TiRuO3 (R3c, no. 161) by GGA-PBEsol => unit-cell volume (hexagonal axes, Z = 6) 300.0 Å³
Mg4As2O (Fd-3m) by r²SCAN => unit-cell volume 1097 Å³, number of atoms in the cell 56